| Formula | Space group | Functional | Result |
|---|---|---|---|
| tuite (Ca₃(PO₄)₂) | - | TASK | calculated smallest vertical gap minus fundamental gap at the TASK level 0.00 eV |
| C18H12BeN2O2S2 | Aea2 | r2SCAN+rVV10 shifted to the HSE06 gap | refractive index n (λ → ∞) 1.92; ε_∞ 3.70; refractive index at 589 nm 2.04; Δn(λ → ∞) 0.225; refractive-index anisotropy at 589 nm 0.220; Abbe number V_d 8.7 |